DFT results

HSE06 gives KCdFBr2 in P21/m a unit cell volume of 295.4 Å³, a number of atoms in the cell of 10 and a volume per atom of 29.54 Å³.

GFN1-xTB (tight binding) predicts that magnesium germanide (MgGe6) in Cmcm (remark: doubtful: it relaxed to a cell whose proportions differ from the given one's by over 8%) has a unit cell volume (28 atoms) of 636.7 Å³.

SevenNet-l3i5 (machine-learned potential) predicts that the Nb-Ta-W compound Nb4TaW in P2/m has a unit cell volume of 108.7 Å³ and a number of formula units Z of 1.

rev-vdW-DF2 predicts that BiSb3Se3Te3 in R3m has a unit cell volume (hexagonal axes, 30 atoms) of 907.9 Å³.

GFN1-xTB (tight binding) predicts that titanium sulfide (TiS2) in P-3m1 (remark: doubtful: it relaxed to a cell whose proportions differ from the given one's by over 8%) has a unit cell volume of 51.96 Å³, a number of formula units Z of 1 and a volume per atom of 17.32 Å³.

PBEsol predicts that tantalum niobium carbide (TaNbC2) in I41/amd has a unit cell volume (16 atoms) of 175.7 Å³ and a volume per atom of 10.98 Å³.

SevenNet-l3i5 (machine-learned potential) gives the Ag-Ni-Cu compound AgNiCu2 in P4mm a unit cell volume (4 atoms) of 53.30 Å³.

PET-OMAD-S (machine-learned potential) predicts that scandium zinc aluminum germanide (Sc3ZnAl3Ge2) in P-62m has a unit cell volume (9 atoms) of 155.5 Å³.

PBE+D3(BJ) gives BiSb3S3Te3 in Cm a unit cell volume (20 atoms) of 549.9 Å³ and a volume per atom of 27.50 Å³.

PET-OMAD-S (machine-learned potential) predicts that the Y-Au compound YAu2 in I4/mmm has a unit cell volume (6 atoms) of 120.8 Å³.

MS-B86bl predicts that rhodium germanide (RhGe2) in I4/mcm has a unit cell volume of 186.0 Å³ and a number of atoms in the cell of 12.

r2SCAN+rVV10 predicts that Sn4Se3SC4N4F4 in Pm has a unit cell volume (20 atoms) of 402.6 Å³ and a volume per atom of 20.13 Å³.

PBEsol predicts that magnesium tin lead bromide (MgSnPbBr6) in P312 has a unit cell volume (Z = 1) of 280.2 Å³.

PET-OMat-S (machine-learned potential) predicts that AgCuAs2S2 in Pmn21 has a unit cell volume (12 atoms) of 261.1 Å³.

PBE gives Li2BaSn in Pmmn a unit cell volume (Z = 2) of 228.6 Å³.

r²SCAN predicts that Ca11Si4O18S in I4/mmm has a unit cell volume of 959.5 Å³ and a number of formula units Z of 2.

r2SCAN+U+rVV10 predicts that aluminum molybdenum fluoride (AlMoF6) in P21/c has a unit cell volume (Z = 2) of 195.2 Å³.

PET-OMAD-S (machine-learned potential) predicts that Si in Ia-3 has a unit cell volume (16 atoms) of 287.4 Å³.

BLYP predicts that alpha-GeSe (remark: it relaxed far from the starting structure) has a unit cell volume of 434.5 Å³, a number of atoms in the cell of 8 and a volume per atom of 54.31 Å³.

r²SCAN predicts that the Ca-Nd compound CaNd63 in Fm-3m has a unit cell volume of 9103 Å³, a number of formula units Z of 4 and a volume per atom of 35.56 Å³.

PBEsol gives magnesium indium aluminum oxide (MgInAlO4) in R3m a unit cell volume (hexagonal axes, 21 atoms) of 235.2 Å³.

r²SCAN gives the La-Ru-In compound La4Ru2In5 in P2/m a unit cell volume of 300.1 Å³ and a number of atoms in the cell of 11.

PET-OMAD-S (machine-learned potential) predicts that rock salt NaF in Fm-3m has a unit cell volume of 100.4 Å³ and a number of formula units Z of 4.

r²SCAN predicts that aluminum vanadium oxide (AlVO3) in Pm-3m has a unit cell volume (Z = 1) of 46.43 Å³.